Simulation summary

PET-OMAD-S (machine-learned potential) predicts that alpha-Ga2O3 has a conventional cell volume (hexagonal axes) of 291.7 Å³ and a number of atoms in the cell of 30.
PBEsol predicts that Ga4As3Sb (space group Amm2, #38) has a cell volume of 386.4 Å³, a number of formula units Z of 2 and a volume per atom of 24.15 Å³.
r²SCAN+SOC gives AgAlSnS4 (space group I-4, #82) a volume of the unit cell (Z = 2) of 338.3 Å³ and a volume per atom of 24.16 Å³.
r2SCAN gives Na3YSc2Se6 (space group C2/m, #12) a unit cell volume (24 atoms) of 572.9 Å³.
PET-OMAD-S+D3(BJ) (machine-learned potential) gives sphalerite-type CdSe a volume of the conventional unit cell (Z = 4) of 218.0 Å³ and a volume per atom of 27.26 Å³.
r2SCAN gives Mg2In6Sn (space group C2/m) a unit cell volume (Z = 2) of 460.8 Å³ and a volume per atom of 25.60 Å³.
PBEsol predicts that CaAl2Se4 (space group I-4, #82) has a unit cell volume of 354.1 Å³ and a number of atoms in the cell of 14.
PET-OMAD-S (machine-learned potential) gives Hf5TiRh8In2 (space group P2/m) a unit-cell volume of 263.7 Å³ and a number of formula units Z of 1.